Q: What does HSE06 hybrid DFT give for Na₃GaCr₃O₈ (space group R-3m)?
A: The maximum magnitude of the atomic-sphere moment μ(Cr) is 2.44 μB.

Task: estimate the HSE06 hybrid DFT result for Ce₃YN₄ (space group Cmmm).
Answer: maximum magnitude of the atomic-sphere moment μ(Ce) 0.89 μB

Task: estimate the HSE06 hybrid DFT result for FeICl₅ (space group C2/c).
Answer: maximum magnitude of the atomic-sphere moment μ(Fe) 3.89 μB, maximum magnitude of the atomic-sphere moment μ(I) 0.32 μB and maximum magnitude of the atomic-sphere moment μ(Cl) 0.17 μB

Task: estimate the HSE06 hybrid DFT result for LiIrTeO₆ (space group P-31c).
Answer: maximum magnitude of the atomic-sphere moment μ(Ir) 0.89 μB and maximum magnitude of the atomic-sphere moment μ(O) 0.11 μB

Q: What does HSE06 hybrid DFT give for Ca₂NiAuN (space group P4/mmm)?
A: The maximum magnitude of the atomic-sphere moment μ(Ni) is 0.71 μB and the maximum magnitude of the atomic-sphere moment μ(N) is 0.25 μB.

Task: estimate the HSE06 hybrid DFT result for Ba₂BiIr₃O₁₂ (space group C2/m).
Answer: maximum magnitude of the atomic-sphere moment μ(Ir) 0.86 μB and maximum magnitude of the atomic-sphere moment μ(O) 0.24 μB